{"formula": "BaSr2CaIn4", "sg": "R-3m", "xc": "r2SCAN", "unscreened free-carrier plasma energy ħω_p [eV]": 4.11, "lowest plasmon frequency [eV]": 9.84, "plasmonic quality factor −ε1/ε2 at 633 nm": 0.74, "opaque-surface solar absorptance α_sol [%]": 34, "daylight transmission at 10 nm thickness [%]": 36, "width of the hyperbolic region [eV]": 0.00}
{"formula": "YWB4", "sg": "Pbam", "case": "B and W on each other's sites, charge: 0", "xc": "r2SCAN", "remark": "ends as another defect, in which an exchanged atom lies far from the site that it was given", "close anti-site pair energy [eV]": 6.50}
{"formula": "tetragonal copper(II) oxide", "sg": "I41/acd", "xc": "r²SCAN+U", "maximum local magnetic moment [Bohr magnetons]": 0.64, "μ0M [T]": 0.00, "energy of the lowest non-ferromagnetic order relative to the ferromagnetic state [meV per magnetic atom]": -73, "observed": "CuO (C2/c): ordered moment 0.6 μB (for Cu, approximate)"}
{"formula": "orthorhombic BaCuSn2", "sg": "Cmmm", "xc": "r2SCAN", "N(EF) with SOC [per eV per atom]": 0.43}